DFT results

LaSb2As3 (space group No. 187) by PET-OMAD-S (machine-learned potential) -> cell volume (Z = 1) 155.1 Å³
TaTiC2 (space group No. 74) by PBEsol -> unit-cell volume (32 atoms) 335.6 Å³